Simulation summary

| Compound | Space group | System | Theory | Remark | Theoretical electronic band gap [eV] | measured |
|---|---|---|---|---|---|---|
| P3N3Br3F3 | Cmc21 | - | HSE | - | 5.9 | - |
| CsMgMnCl6 | C2 | - | HSE | - | 1.9 | - |
| Ca0.492Sr0.508O | Fm-3m | random alloy | HSE | - | 5.0 | - |
| Tl$_{4}$La$_{3}$YS$_{8}$ | R$\bar{3}$m | - | HSE | - | 2.4 | - |
| NaLiAg2HfS4 | P-42m | +1% biaxial strain in the (001) plane | DSH | - | 3.8 | - |
| Ti$_{4}$TaFe | C2/m | - | r²SCAN | - | 0.0 | - |
| DyWO$_{4}$Cl | C2/m | - | HSE | 4f levels left out | 4.5 | - |
| CuAlTe2 | Pm | at 2 GPa | r²SCAN+D3(BJ)-ATM+SOC | - | 0.6 | CuAlTe2 (I-42d) at ambient pressure: band gap 2.06 eV (approximate) |